First-principles data

Q: What does r²SCAN+rVV10 give for orthorhombic Hf1 Sn1 Te3 (space group Pnma)?
A: The density is 6.88 g/cm³, the energy above competing phases is 21 meV/atom and the cohesive energy is 4.21 eV/atom.

Task: estimate the r2SCAN result for Na2ScRuO6 (space group P4/mmm) (P4/mmm order with 67% unlike pairs).
Answer: density 3.921 g/cm³ and mean distance to the nearest neighbour 2.067 Å

Q: What does r²SCAN+rVV10 give for amorphous Al54Si46 oxide (remark: a learned potential made the glass)?
A: The density is 2.67 g/cm³.

Task: estimate the r2SCAN result for tetragonal S2 Ta9 V2 (space group I4/mmm).
Answer: density 13.25 g/cm³, cohesive energy 6.99 eV/atom and states at Fermi level 0.879 per eV per atom